According to r2SCAN, D019 Fe3Sn (space group No. 194) has a saturation magnetisation μ_0M_s of 1.64 T and a spin polarisation P(EF) of -33 %. Experiment gives Fe3Sn (P63/mmc) a saturation magnetisation of 1.48 T (300 K). At the r²SCAN+rVV10 level, Sc12Os3Br16 (space group No. 2) shows a saturation magnetisation μ_0M_s of 0.054 T. At the r2SCAN level, Fe2CoPd9 (space group No. 123) shows a saturation magnetisation μ_0M_s of 0.81 T and a spin polarisation P(EF) of -58 %. At the r²SCAN+U level, Na3UF7 (space group No. 8) shows a saturation magnetisation μ_0M_s of 0.14 T.